First-principles data

1. NaYMgWO6 (P2_1), n-type conduction: r2SCAN + spin-orbit coupling (remark: The electrons are so heavy that they may hop rather than move in bands, which the calculation assumes) Seebeck coefficient (1e+18 cm⁻³ doping, 300 K) -698 uV/K, Seebeck coefficient (1e+19 cm⁻³ doping, 300 K) -500 uV/K, Seebeck coefficient (1e+20 cm⁻³ doping, 300 K) -308 uV/K, Seebeck coefficient (1e+21 cm⁻³ doping, 300 K) -145 uV/K
2. beta-NbON, holes: r2SCAN + spin-orbit coupling Seebeck coefficient (1e+18 cm⁻³ doping, 300 K) 632 uV/K, Seebeck coefficient (1e+19 cm⁻³ doping, 300 K) 434 uV/K, Seebeck coefficient (1e+20 cm⁻³ doping, 300 K) 241 uV/K, Seebeck coefficient (1e+21 cm⁻³ doping, 300 K) 95 uV/K
3. AgBi(SO4)2 (R-3), n-type conduction: HSE06 + spin-orbit coupling Seebeck coefficient (1e+18 cm⁻³ doping, 300 K) -570 uV/K, Seebeck coefficient (1e+19 cm⁻³ doping, 300 K) -373 uV/K, Seebeck coefficient (1e+20 cm⁻³ doping, 300 K) -188 uV/K, Seebeck coefficient (1e+21 cm⁻³ doping, 300 K) -56 uV/K
4. SrH4P2O6 (P-1), holes: r2SCAN + spin-orbit coupling (remark: The holes are so heavy that they may hop rather than move in bands, which the calculation assumes) Seebeck coefficient (1e+18 cm⁻³ doping, 300 K) 770 uV/K, Seebeck coefficient (1e+19 cm⁻³ doping, 300 K) 572 uV/K, Seebeck coefficient (1e+20 cm⁻³ doping, 300 K) 374 uV/K, Seebeck coefficient (1e+21 cm⁻³ doping, 300 K) 178 uV/K
5. Rb5SiO4(OH) (C2/m), holes: HSE06 + spin-orbit coupling (remark: The holes are so heavy that they may hop rather than move in bands, which the calculation assumes) Seebeck coefficient (1e+18 cm⁻³ doping, 300 K) 765 uV/K, Seebeck coefficient (1e+19 cm⁻³ doping, 300 K) 567 uV/K, Seebeck coefficient (1e+20 cm⁻³ doping, 300 K) 368 uV/K, Seebeck coefficient (1e+21 cm⁻³ doping, 300 K) 169 uV/K
6. Ag3SeO3F3 (R3), holes: r2SCAN + spin-orbit coupling (remark: The undoped crystal's own electrons and holes change the coefficient by 10 μV/K or more up to 10²¹ per cm³ at 300 K, up to 10²¹ at 600 K and up to 10²¹ at 900 K, and the second set's often at heavier doping and lower temperature too. Those values, of which some even have their sign reversed, hang on the overlap, and on giving electrons and holes the same relaxation time. r2SCAN can close a real gap. HSE06 gives these bands a gap of 0.95 eV; The holes are so heavy that they may hop rather than move in bands, which the calculation assumes) Seebeck coefficient (1e+18 cm⁻³ doping, 300 K) -32 uV/K, Seebeck coefficient (1e+19 cm⁻³ doping, 300 K) -29 uV/K, Seebeck coefficient (1e+20 cm⁻³ doping, 300 K) -6 uV/K, Seebeck coefficient (1e+21 cm⁻³ doping, 300 K) 94 uV/K
7. enargite-type Cu3SbS4, n-type conduction: r2SCAN + spin-orbit coupling (remark: The undoped crystal's own electrons and holes change the coefficient by 10 μV/K or more up to 10¹⁹ per cm³ at 300 K, up to 10²⁰ at 600 K and up to 10²¹ at 900 K, and the second set's often at heavier doping and lower temperature too. Those values hang on the gap, and on giving electrons and holes the same relaxation time. r2SCAN usually makes a gap too narrow. HSE06 gives these bands a gap of 0.49 eV) Seebeck coefficient (1e+18 cm⁻³ doping, 300 K) -96 uV/K, Seebeck coefficient (1e+19 cm⁻³ doping, 300 K) -134 uV/K, Seebeck coefficient (1e+20 cm⁻³ doping, 300 K) -140 uV/K, Seebeck coefficient (1e+21 cm⁻³ doping, 300 K) -58 uV/K
8. LaYCrN4 (P21/m), electrons: HSE06 + spin-orbit coupling Seebeck coefficient (1e+18 cm⁻³ doping, 300 K) -616 uV/K, Seebeck coefficient (1e+19 cm⁻³ doping, 300 K) -418 uV/K, Seebeck coefficient (1e+20 cm⁻³ doping, 300 K) -222 uV/K, Seebeck coefficient (1e+21 cm⁻³ doping, 300 K) -51 uV/K
9. InAl2N3 (Cmc2_1), holes: HSE06 + spin-orbit coupling Seebeck coefficient (1e+18 cm⁻³ doping, 300 K) 638 uV/K, Seebeck coefficient (1e+19 cm⁻³ doping, 300 K) 444 uV/K, Seebeck coefficient (1e+20 cm⁻³ doping, 300 K) 274 uV/K, Seebeck coefficient (1e+21 cm⁻³ doping, 300 K) 150 uV/K
10. alpha-Al2O3, n-type conduction: r2SCAN + spin-orbit coupling Seebeck coefficient (1e+18 cm⁻³ doping, 300 K) -374 uV/K, Seebeck coefficient (1e+19 cm⁻³ doping, 300 K) -186 uV/K, Seebeck coefficient (1e+20 cm⁻³ doping, 300 K) -55 uV/K
11. Be2Si2As3P (C2), n-type conduction: HSE06 + spin-orbit coupling Seebeck coefficient (1e+18 cm⁻³ doping, 300 K) -430 uV/K, Seebeck coefficient (1e+19 cm⁻³ doping, 300 K) -244 uV/K, Seebeck coefficient (1e+20 cm⁻³ doping, 300 K) -106 uV/K, Seebeck coefficient (1e+21 cm⁻³ doping, 300 K) -36 uV/K
12. GeSb2Te4 (Pbam), electrons: HSE06 + spin-orbit coupling Seebeck coefficient (1e+18 cm⁻³ doping, 300 K) -431 uV/K, Seebeck coefficient (1e+19 cm⁻³ doping, 300 K) -241 uV/K, Seebeck coefficient (1e+20 cm⁻³ doping, 300 K) -92 uV/K, Seebeck coefficient (1e+21 cm⁻³ doping, 300 K) -40 uV/K
13. CaLaBiTe (R3m), n-type conduction: r2SCAN + spin-orbit coupling (remark: The undoped crystal's own electrons and holes change the coefficient by 10 μV/K or more up to 10¹⁸ per cm³ at 300 K, up to 10¹⁹ at 600 K and up to 10²⁰ at 900 K, and the second set's often at heavier doping and lower temperature too. Those values hang on the gap, and on giving electrons and holes the same relaxation time. r2SCAN usually makes a gap too narrow. HSE06 gives these bands a gap of 0.14 eV) Seebeck coefficient (1e+18 cm⁻³ doping, 300 K) -239 uV/K, Seebeck coefficient (1e+19 cm⁻³ doping, 300 K) -268 uV/K, Seebeck coefficient (1e+20 cm⁻³ doping, 300 K) -108 uV/K, Seebeck coefficient (1e+21 cm⁻³ doping, 300 K) -28 uV/K
14. PbFCl-type BaClF, n-type conduction: r2SCAN + spin-orbit coupling Seebeck coefficient (1e+18 cm⁻³ doping, 300 K) -424 uV/K, Seebeck coefficient (1e+19 cm⁻³ doping, 300 K) -232 uV/K, Seebeck coefficient (1e+20 cm⁻³ doping, 300 K) -79 uV/K
15. CsAlMo2O8 (P-3m1), holes: HSE06 + spin-orbit coupling Seebeck coefficient (1e+18 cm⁻³ doping, 300 K) 650 uV/K, Seebeck coefficient (1e+19 cm⁻³ doping, 300 K) 451 uV/K, Seebeck coefficient (1e+20 cm⁻³ doping, 300 K) 252 uV/K, Seebeck coefficient (1e+21 cm⁻³ doping, 300 K) 83 uV/K
16. α-B2O3, n-type conduction: HSE06 + spin-orbit coupling Seebeck coefficient (1e+18 cm⁻³ doping, 300 K) -639 uV/K, Seebeck coefficient (1e+19 cm⁻³ doping, 300 K) -441 uV/K, Seebeck coefficient (1e+20 cm⁻³ doping, 300 K) -249 uV/K, Seebeck coefficient (1e+21 cm⁻³ doping, 300 K) -94 uV/K
17. Ca3V2O8 (R-3m), holes: HSE06 + spin-orbit coupling Seebeck coefficient (1e+18 cm⁻³ doping, 300 K) 646 uV/K, Seebeck coefficient (1e+19 cm⁻³ doping, 300 K) 448 uV/K, Seebeck coefficient (1e+20 cm⁻³ doping, 300 K) 254 uV/K, Seebeck coefficient (1e+21 cm⁻³ doping, 300 K) 106 uV/K
18. CsNdTe2 (R-3m), n-type conduction: hybrid DFT (HSE06) Seebeck coefficient (1e+18 cm⁻³ doping, 300 K) -516 uV/K, Seebeck coefficient (1e+19 cm⁻³ doping, 300 K) -320 uV/K, Seebeck coefficient (1e+20 cm⁻³ doping, 300 K) -141 uV/K, Seebeck coefficient (1e+21 cm⁻³ doping, 300 K) -40 uV/K
19. Ta3S2 (Aem2), n-type conduction: HSE06 + spin-orbit coupling Seebeck coefficient (1e+18 cm⁻³ doping, 300 K) 4 uV/K, Seebeck coefficient (1e+19 cm⁻³ doping, 300 K) -13 uV/K, Seebeck coefficient (1e+20 cm⁻³ doping, 300 K) -88 uV/K, Seebeck coefficient (1e+21 cm⁻³ doping, 300 K) -15 uV/K
20. KPd2O3 (R-3m), n-type conduction: r2SCAN + spin-orbit coupling (remark: The undoped crystal's own electrons and holes change the coefficient by 10 μV/K or more up to 10¹⁹ per cm³ at 600 K and up to 10²⁰ at 900 K, and the second set's often at heavier doping and lower temperature too. Those values, of which some even have their sign reversed, hang on the gap, and on giving electrons and holes the same relaxation time. r2SCAN usually makes a gap too narrow. HSE06 gives these bands a gap of 1.71 eV) Seebeck coefficient (1e+18 cm⁻³ doping, 300 K) -768 uV/K, Seebeck coefficient (1e+19 cm⁻³ doping, 300 K) -570 uV/K, Seebeck coefficient (1e+20 cm⁻³ doping, 300 K) -372 uV/K, Seebeck coefficient (1e+21 cm⁻³ doping, 300 K) -174 uV/K
21. alpha-LiFeO2-type LiInO2, holes: r2SCAN + spin-orbit coupling Seebeck coefficient (1e+18 cm⁻³ doping, 300 K) 680 uV/K, Seebeck coefficient (1e+19 cm⁻³ doping, 300 K) 482 uV/K, Seebeck coefficient (1e+20 cm⁻³ doping, 300 K) 284 uV/K, Seebeck coefficient (1e+21 cm⁻³ doping, 300 K) 100 uV/K
22. RbOH·H2O (Cmc2_1), n-type conduction: r2SCAN + spin-orbit coupling Seebeck coefficient (1e+18 cm⁻³ doping, 300 K) -391 uV/K, Seebeck coefficient (1e+19 cm⁻³ doping, 300 K) -202 uV/K, Seebeck coefficient (1e+20 cm⁻³ doping, 300 K) -62 uV/K
23. Ag2CdSiSe3S (Cm), holes: HSE06 + spin-orbit coupling Seebeck coefficient (1e+18 cm⁻³ doping, 300 K) 524 uV/K, Seebeck coefficient (1e+19 cm⁻³ doping, 300 K) 329 uV/K, Seebeck coefficient (1e+20 cm⁻³ doping, 300 K) 159 uV/K, Seebeck coefficient (1e+21 cm⁻³ doping, 300 K) 60 uV/K
24. Ba3Mg2Sb4 (C2/m), holes: r2SCAN + spin-orbit coupling (remark: The undoped crystal's own electrons and holes change the coefficient by 10 μV/K or more up to 10²⁰ per cm³ at 300 K, up to 10²⁰ at 600 K and up to 10²⁰ at 900 K, and the second set's often at heavier doping and lower temperature too. Those values, of which some even have their sign reversed, hang on the overlap, and on giving electrons and holes the same relaxation time. r2SCAN can close a real gap. HSE06 gives these bands no gap) Seebeck coefficient (1e+18 cm⁻³ doping, 300 K) -15 uV/K, Seebeck coefficient (1e+19 cm⁻³ doping, 300 K) -10 uV/K, Seebeck coefficient (1e+20 cm⁻³ doping, 300 K) 35 uV/K
25. MoZn7 (Fm-3m), holes: r2SCAN + spin-orbit coupling (remark: The undoped crystal's own electrons and holes change the coefficient by 10 μV/K or more up to 10²¹ per cm³ at 300 K, up to 10²¹ at 600 K and up to 10²¹ at 900 K, and the second set's often at heavier doping and lower temperature too. Those values hang on the overlap, and on giving electrons and holes the same relaxation time. HSE06 gives these bands no gap) Seebeck coefficient (1e+18 cm⁻³ doping, 300 K) 2 uV/K, Seebeck coefficient (1e+19 cm⁻³ doping, 300 K) 2 uV/K, Seebeck coefficient (1e+20 cm⁻³ doping, 300 K) 2 uV/K, Seebeck coefficient (1e+21 cm⁻³ doping, 300 K) 2 uV/K
26. cubic RbPbF3, holes: HSE06 + spin-orbit coupling Seebeck coefficient (1e+18 cm⁻³ doping, 300 K) 350 uV/K, Seebeck coefficient (1e+19 cm⁻³ doping, 300 K) 166 uV/K, Seebeck coefficient (1e+20 cm⁻³ doping, 300 K) 48 uV/K
27. Sr3ZnPtO6 (R-3c), n-type conduction: r2SCAN + spin-orbit coupling (remark: The electrons are so heavy that they may hop rather than move in bands, which the calculation assumes) Seebeck coefficient (1e+18 cm⁻³ doping, 300 K) -819 uV/K, Seebeck coefficient (1e+19 cm⁻³ doping, 300 K) -621 uV/K, Seebeck coefficient (1e+20 cm⁻³ doping, 300 K) -423 uV/K, Seebeck coefficient (1e+21 cm⁻³ doping, 300 K) -228 uV/K
28. orthorhombic CaBi2Ta2O9, n-type conduction: r2SCAN + spin-orbit coupling Seebeck coefficient (1e+18 cm⁻³ doping, 300 K) -535 uV/K, Seebeck coefficient (1e+19 cm⁻³ doping, 300 K) -338 uV/K, Seebeck coefficient (1e+20 cm⁻³ doping, 300 K) -149 uV/K, Seebeck coefficient (1e+21 cm⁻³ doping, 300 K) -56 uV/K
29. Ca2Bi (I4/mmm), holes: r2SCAN + spin-orbit coupling (remark: The undoped crystal's own electrons and holes change the coefficient by 10 μV/K or more up to 10¹⁹ per cm³ at 300 K, up to 10²⁰ at 600 K and up to 10²¹ at 900 K, and the second set's often at heavier doping and lower temperature too. Those values, of which some even have their sign reversed, hang on the gap, and on giving electrons and holes the same relaxation time. r2SCAN usually makes a gap too narrow. HSE06 gives these bands a gap of 0.44 eV) Seebeck coefficient (1e+18 cm⁻³ doping, 300 K) -49 uV/K, Seebeck coefficient (1e+19 cm⁻³ doping, 300 K) 168 uV/K, Seebeck coefficient (1e+20 cm⁻³ doping, 300 K) 231 uV/K, Seebeck coefficient (1e+21 cm⁻³ doping, 300 K) 77 uV/K
30. BaPtS2 (Cmcm), electrons: r2SCAN + spin-orbit coupling (remark: The undoped crystal's own electrons and holes change the coefficient by 10 μV/K or more up to 10¹⁸ per cm³ at 300 K, up to 10²⁰ at 600 K and up to 10²⁰ at 900 K, and the second set's often at heavier doping and lower temperature too. Those values hang on the gap, and on giving electrons and holes the same relaxation time. r2SCAN usually makes a gap too narrow. HSE06 gives these bands a gap of 0.92 eV) Seebeck coefficient (1e+18 cm⁻³ doping, 300 K) -175 uV/K, Seebeck coefficient (1e+19 cm⁻³ doping, 300 K) -283 uV/K, Seebeck coefficient (1e+20 cm⁻³ doping, 300 K) -167 uV/K, Seebeck coefficient (1e+21 cm⁻³ doping, 300 K) -73 uV/K
31. Y4MgSe7 (Cm), n-type conduction: HSE06 + spin-orbit coupling Seebeck coefficient (1e+18 cm⁻³ doping, 300 K) -447 uV/K, Seebeck coefficient (1e+19 cm⁻³ doping, 300 K) -254 uV/K, Seebeck coefficient (1e+20 cm⁻³ doping, 300 K) -92 uV/K
32. CdCN2 (R-3m), n-type conduction: HSE06 + spin-orbit coupling Seebeck coefficient (1e+18 cm⁻³ doping, 300 K) -550 uV/K, Seebeck coefficient (1e+19 cm⁻³ doping, 300 K) -354 uV/K, Seebeck coefficient (1e+20 cm⁻³ doping, 300 K) -172 uV/K, Seebeck coefficient (1e+21 cm⁻³ doping, 300 K) -52 uV/K